Simulation summary

Q: What does HISS give for MoNi intermetallic (P4/mmm)?
A: The cell volume per atom is 12.6 Å³ per atom.